Calculated properties

r²SCAN run on tetragonal Ir2PdSc4 (I4/mmm, #139) finished: conventional cell volume = 259.7 Å³, number of formula units Z = 2, volume per atom = 18.55 Å³
r²SCAN run on Ca2MnO4 (I4/mmm) (remark: not the ground state) finished: conventional cell volume (Z = 2) = 162.2 Å³, volume per atom = 11.59 Å³
PBEsol run on orthorhombic B2C2Lu (Pbam, #55) finished: conventional cell volume = 194.6 Å³, number of formula units Z = 4
PET-OMat-S (machine-learned potential) run on InAlGa2P2Bi2 (Amm2) finished: conventional cell volume (16 atoms) = 450.4 Å³
PBEsol run on half-Heusler MgPtSb finished: conventional cell volume (12 atoms) = 247.3 Å³
r²SCAN run on PdAgZn2 (Fm-3m) finished: conventional cell volume = 234.5 Å³, number of atoms in the cell = 16
r²SCAN run on rhombohedral KNbO6Y2 (R3, #146) finished: conventional cell volume (hexagonal axes, 30 atoms) = 440.0 Å³
PBEsol run on monoclinic AuBi2Cs3K2 (C2/m, #12) finished: conventional cell volume = 665.5 Å³, number of atoms in the cell = 16, volume per atom = 41.60 Å³
r²SCAN run on monoclinic Cu3O5Zn2 (C2, #5) finished: conventional cell volume = 1798 Å³, number of atoms in the cell = 160
r²SCAN+rVV10 run on Y5AgTe4 (I4/m) finished: conventional cell volume = 570.0 Å³, number of atoms in the cell = 20
r²SCAN+rVV10 run on orthorhombic ordered SnSe1.5S0.5 (Pmn2_1, #31) finished: conventional cell volume (12 atoms) = 307.3 Å³
PBEsol run on CsZnTlF4 (Fmm2) finished: conventional cell volume (28 atoms) = 503.5 Å³, volume per atom = 17.98 Å³
PET-MAD-S 1.6 (machine-learned potential) run on tetragonal CsH2I4Rb (I422, #97) finished: conventional cell volume = 642.3 Å³, number of formula units Z = 2, volume per atom = 40.14 Å³
r²SCAN+rVV10 run on MnGa2TeSe3 (P1) finished: conventional cell volume = 183.8 Å³, number of formula units Z = 1
r²SCAN run on trigonal Ir4Mo3Sn8 (P-3m1, #164) finished: conventional cell volume (Z = 1) = 295.4 Å³
r²SCAN run on orthorhombic Fe2Lu3Si3 (Cmcm, #63) finished: conventional cell volume (32 atoms) = 557.8 Å³, volume per atom = 17.43 Å³